Computed values

[DFT-PBEsol] trigonal Cd3SSe2 (P3m1): conventional cell volume (12 atoms) = 324.6 Å³
[PET-MAD-S 1.6 (machine-learned potential)] Ti2SnN (R3m): unit cell volume (hexagonal axes) = 172.3 Å³, number of atoms in the cell = 12
[MACE-MPA-0 (machine-learned potential)] monoclinic SnGeMnTe4 (Cm): cell volume V = 409.5 Å³, number of atoms in the cell = 14, volume per atom = 29.25 Å³
[TPSS] cubic Co2Hf (Fd-3m): unit-cell volume = 313.5 Å³, number of formula units Z = 8
[PBE+D3(BJ)] cubic ordered GaAs0.25Sb0.75 (P-43m): unit-cell volume (8 atoms) = 218.3 Å³
[DFT (r2SCAN)] tetragonal MoTa2Si (P42/mmc): volume of the unit cell (Z = 2) = 126.7 Å³, volume per atom = 15.84 Å³
[DFT (r2SCAN)] KRuO3 (R-3): unit cell volume (hexagonal axes) = 435.0 Å³, number of atoms in the cell = 30
[r²SCAN+rVV10] triclinic TcPb15K8Cs8Cl48 (P1): unit cell volume (Z = 1) = 2618 Å³